Mg₂GeSe₄ (space group I4̄2m), temperature: 600 K / r2SCAN+rVV10 / cubic forces at classical thermal displacements percent of harmonic 26 / four phonon percent of heat carrying phonons scattering 19 / tunnelling percent of conductivity 8
BeSiAsP (space group Cc), at 300 K / r2SCAN / cubic forces at classical thermal displacements percent of harmonic 14 / four phonon percent of heat carrying phonons scattering 5 / tunnelling percent of conductivity 0.00